Simulation summary

Al2SiTe in Pna21, orthorhombic | DFT-r2SCAN | K0: 58 GPa
SnAgBa in P-6m2, hexagonal | DFT-PBEsol | K0: 37 GPa
Ti5Pd4Cu in Pmmm | DFT-r2SCAN | K0: 157 GPa
RhNiAsO6 in P-31c, trigonal | r²SCAN+U | K0: 163 GPa
Pt2BiO4 in P-1, triclinic | DFT-r2SCAN | K0: 115 GPa
MnZr5N6 in C2/m | DFT-r2SCAN | K0: 246 GPa
NiCo2Nb in P4/mmm, tetragonal | DFT-r2SCAN | K0: 234 GPa
Sn2MnO6 in P42/mnm, tetragonal | r²SCAN+U | K0: 216 GPa
In2MgCu2S5 in C2221, orthorhombic | DFT-r2SCAN | K0: 70 GPa
AlPd6Ta in P4/mmm, tetragonal | DFT-PBEsol | K0: 212 GPa
MnTa3B7 in Cmcm, orthorhombic | DFT-r2SCAN | K0: 313 GPa
SrAg3Ti4O12 in Im-3 | DFT-r2SCAN | K0: 208 GPa